DFT results

Calculations on AuPd$_{2}$Y$_{3}$ (space group P2$_{1}$/m) with r2SCAN yield an ε$_{2}$^inter(0.5 eV) of 73, an ε$_{2}$^inter(0.75 eV) of 53, an ε$_{2}$^inter(1 eV) of 35, an ε$_{2}$^inter(1.25 eV) of 26, an ε$_{2}$^inter(1.5 eV) of 17 and an ε$_{2}$^inter(2 eV) of 13.
Calculations on ordered Sr$_{0.5}$Ca$_{0.5}$Pd (space group P4/mmm) with r2SCAN yield an ε$_{2}$^inter(3 eV) of 5.5 and an ε$_{2}$^inter(5 eV) of 3.7.